Calculated properties

| crystal | symmetry | theory | result |
|---|---|---|---|
| monoclinic Zn₈SeS₃Te₄ | C2 | DFT (PBEsol) | unit cell volume 757.4 Å³; number of atoms in the cell 32 |
| cubic LiPt₂ | Fd-3m | PET-OMAD-S (machine-learned potential) | unit cell volume (Z = 8) 396.0 Å³; volume per atom 16.50 Å³ |